Simulation summary

PBEsol gives Mg2 Pd2 Sn1 (R-3m) a unit cell volume (hexagonal axes, 15 atoms) of 256.5 Å³ and a volume per atom of 17.10 Å³. HSE06+D3 gives Al2 Te4 Zn1 (Pnma) a unit cell volume of 814.2 Å³ and a number of formula units Z of 4. r²SCAN gives Mo1 O3 (R3c) a unit cell volume (hexagonal axes, Z = 6) of 323.0 Å³. MACE-MPA-0 (machine-learned potential) gives hcp Zn (P63/mmc) a unit cell volume of 30.37 Å³ and a number of atoms in the cell of 2.